First-principles data

With DFT-PBE, we obtain for ThRhAs (Pnma) a net magnetic moment of 0.00 μB per formula unit. With AM05, we obtain for tetragonal Fe4Co (I4/mmm) a net magnetic moment of 11.72 μB per formula unit. Calculations on LiLaBi2 (P4/nmm) with DFT (r2SCAN) yield a net magnetic moment of 0.00 μB per formula unit. Calculations on Hf5WCo4 (P4/mmm) with MS-PBEl (remark: another spin order may be lower) yield a net magnetic moment of 3.58 μB per formula unit. Calculations on ScMgZrZn (P4mm) with DFT (r2SCAN) yield a net magnetic moment of 0.46 μB per formula unit. Calculations on trigonal LaSiI (P-3m1) with r²SCAN+rVV10 yield a net magnetic moment of 0.00 μB per formula unit. Calculations on L12 Ni3Fe (Pm-3m) with AM05 yield a net magnetic moment of 4.63 μB per formula unit. With vdW-DF3-opt2, we obtain for tetragonal HoPt4Au2Tl (I4/mmm) (remark: 4f moments left out) a net magnetic moment of 0.00 μB per formula unit. Calculations on monoclinic Pa2TiO6 (C2/c) with DFT (r2SCAN) yield a net magnetic moment of 2.00 μB per formula unit. With DFT (r2SCAN), we obtain for PdV2S4 (I-4m2) a net magnetic moment of 0.00 μB per formula unit. With DFT (r2SCAN), we obtain for LiMn5F12 (Cmmm) (remark: another spin order may be lower) a net magnetic moment of 24.01 μB per formula unit. With r²SCAN+rVV10, we obtain for triclinic Cu2ZnSiSe2S2 (P1) a net magnetic moment of 0.00 μB per formula unit. Calculations on ZnGaVO4 (C2/m) with r²SCAN+U yield a net magnetic moment of 0.00 μB per formula unit. With DFT (r2SCAN), we obtain for cubic V4SiS8 (F-43m) (remark: other calculations of this phase find no net moment) a net magnetic moment of 4.00 μB per formula unit. Calculations on rhombohedral MgMoN2 (R3m) with DFT (r2SCAN) yield a net magnetic moment of 0.00 μB per formula unit. With r²SCAN+rVV10, we obtain for monoclinic Y4HgCl12 (C2/m) a net magnetic moment of 0.00 μB per formula unit. Calculations on tetragonal Nb2Mn4GeSi (P4/mmm) with hybrid DFT (HSE06) (remark: another spin order may be lower) yield a net magnetic moment of 1.70 μB per formula unit. With r²SCAN+U+rVV10, we obtain for trigonal K2LiMnCl6 (P-3m1) a net magnetic moment of 4.0 μB per formula unit. Calculations on cubic Mg2RuH6 (Fm-3m) with DFT (r2SCAN) yield a net magnetic moment of 0.00 μB per formula unit. With DFT (r2SCAN), we obtain for cubic UMn (Fd-3m) a net magnetic moment of 0.99 μB per formula unit. With DFT (r2SCAN), we obtain for hexagonal Mg3PtAl3Ge2 (P-62m) a net magnetic moment of 0.00 μB per formula unit. Calculations on chalcopyrite MgSiP2 (I-42d) with hybrid DFT (HSE06) yield a net magnetic moment of 0.00 μB per formula unit. With DFT (r2SCAN), we obtain for SrAgZn2F8 (I-4) a net magnetic moment of 1.00 μB per formula unit. With DFT (LDA), we obtain for trigonal WHfTiO6 (P312) (remark: another spin order may be lower) a net magnetic moment of 1.26 μB per formula unit.